Computed values

With PBEsol, with HSE06's band energies, we obtain for CdAlSbTe (R3m) an acoustic-phonon contribution to the hole resistivity, to the nearest 5% of 5 %, a hole momentum relaxation time of 69 fs, a hole mobility μh along the tetragonal, trigonal or hexagonal c axis of 140 cm²/(V s), a hole mobility along the highest-mobility axis (full matrix elements) of 430 cm²/(V s), a magnitude of the Seebeck coefficient at a hole concentration of 10¹⁸ cm⁻³ in that model of 330 μV K⁻¹ and a HSE06 valence-band density-of-states mass of 0.35 m_0.